Simulation summary

Calculations on monazite-type LaAsO₄ (at T = 300 K) with r2SCAN yield a 50% quantile of the κL-weighted phonon frequency distribution of 58 1/cm and a 90% quantile of the κL-weighted phonon frequency distribution of 241 1/cm.